formula, symmetry, functional, result
GeSe (germanium selenide), P6₃/mmc, LDA, volume of the unit cell (Z = 2) 85.16 Å³; volume per atom 21.29 Å³
pyrite-type SnO2, Pa-3, HSE06, unit cell volume (12 atoms) 131.6 Å³; volume per atom 10.97 Å³
Sn₄CSi₃, Amm2, MACE-MPA-0 (machine-learned potential), unit cell volume 393.7 Å³; number of formula units Z 2
Pt₂Pb₃Se₂Te₃, R3m, SevenNet-l3i5 (machine-learned potential), "cell volume (hexagonal axes, 30 atoms) 809.7 Å³"
Nb₃Ir, Pm3̄n, PBE, unit cell volume 137.5 Å³; number of atoms in the cell 8; volume per atom 17.19 Å³
MgLaAgPb2, I-4m2, LDA, unit cell volume (10 atoms) 253.6 Å³
Zr6SnSi2, Pnnm, r2SCAN, cell volume (Z = 4) 773.3 Å³; volume per atom 21.48 Å³
ScGe₂NbTe₈, Cm, PBEsol, volume of the conventional unit cell (24 atoms) 667.1 Å³
CsRb₂LaI₆, R3, PET-MAD-S 1.6+D3(BJ) (machine-learned potential), cell volume V (hexagonal axes) 1606 Å³; number of atoms in the cell 30; volume per atom 53.55 Å³
Rh2O3(II)-type gallium oxide, -, PBEsol, cell volume V (Z = 4) 188.9 Å³; volume per atom 9.444 Å³
CoNiIn12, I4/mmm, PBEsol, cell volume V 633.8 Å³; number of atoms in the cell 28; volume per atom 22.64 Å³
PtHgS₂, P3m1, r2SCAN, volume of the conventional unit cell 95.23 Å³; number of formula units Z 1
D024 TiPd₃, P6₃/mmc, r2SCAN, unit cell volume 236.2 Å³; number of formula units Z 4
Pb₃Ti₂SnO₉, Cm, r2SCAN, unit cell volume 390.0 Å³; number of formula units Z 2
half-Heusler MgNiSb, -, PBEsol, unit cell volume 217.1 Å³; number of atoms in the cell 12; volume per atom 18.09 Å³
CuAsN₂, I4̄2d, PET-OMAD-S (machine-learned potential), unit-cell volume (Z = 4) 178.8 Å³
LuScCu₂O₂Se₂, P4mm, MACE-MPA-0 (machine-learned potential), unit cell volume 125.3 Å³; number of formula units Z 1
Ce₂Au₂O₂TeS, Imma, MACE-MPA-0 (machine-learned potential), unit cell volume 661.2 Å³; number of formula units Z 4
ScHf₂Ir₂PtSnBiTe, Imm2, r2SCAN, unit cell volume (18 atoms) 387.0 Å³
Fe₃Si (triiron silicide), Pm3̄m, CHGNet 0.3.0 (machine-learned potential), unit cell volume (Z = 1) 43.68 Å³
Cu₃O, P3̄1m, r²SCAN+SOC, volume of the conventional unit cell (8 atoms) 85.68 Å³
KIn₂PaCl₈, P2/m, r²SCAN+rVV10, unit-cell volume (Z = 1) 394.0 Å³
CaBeS₂, I4̄2d, r²SCANh, unit cell volume 302.4 Å³; number of formula units Z 4
SrSn3Br8, R-3m, r²SCAN+rVV10, "volume of the conventional unit cell (hexagonal axes, 36 atoms) 1241 Å³; volume per atom 34.47 Å³"